Calculated properties

1. LaSeCl (space group Pnma, orthorhombic): HSE unit cell volume 302.7 Å³, number of formula units Z 4